We ran r2SCAN+rVV10 on the Sn(100)/BP(110) interface and found that its equilibrium interface separation deq is 2.31 Å.
When Cu(001) on YPO4(100) (zircon structure) is calculated with r2SCAN+rVV10, the equilibrium interface separation deq is 1.90 Å.
We ran r2SCAN+rVV10 on the Pt(111)/HfSi(210) interface and found that its equilibrium interface separation deq is 1.62 Å.
When Ag(111) on Zr-ended SrZrO3(010) (orthorhombic perovskite structure) is calculated with r2SCAN+rVV10, the equilibrium interface separation deq is 2.44 Å.
When TiN(001) on ScPO4(100) (zircon structure) is calculated with r2SCAN+rVV10, the equilibrium interface separation deq is 2.11 Å.
We ran r2SCAN+rVV10 on a TaN(100) contact to monolayer PtSe2 (remark: the sheet didn't stay whole) and found that its interfacial separation d_int is 2.586 Å, its contact work function is 3.138 eV and its sheet-induced vacuum level shift is 1.700 eV.
We ran r2SCAN+rVV10 on the NiAl(110)/polar orthorhombic hafnia-structured ZrO2(100) interface and found that its equilibrium interface separation deq is 1.69 Å.
We ran r2SCAN+rVV10 on V(110) on Mo2N(100) (anti-anatase structure) and found that its equilibrium interface separation deq is 1.35 Å.
When the CuZn(110)/MgO(001) interface is calculated with r2SCAN+rVV10, the equilibrium interface separation deq is 2.70 Å.
We ran r2SCAN+rVV10 on the Pt(111)/CaWO4(001) interface and found that its equilibrium interface separation deq is 2.25 Å.
When the Cr(110)/corundum-structured Al2O3(01−12) interface is calculated with r2SCAN+rVV10, the equilibrium interface separation deq is 1.92 Å.
When the Sn(100)/YPO4(100) interface is calculated with r2SCAN+rVV10, the equilibrium interface separation deq is 2.45 Å.
We ran r2SCAN+rVV10 on Au(001) on Ti-ended PbTiO3(100) (tetragonal perovskite structure) and found that its equilibrium interface separation deq is 2.45 Å.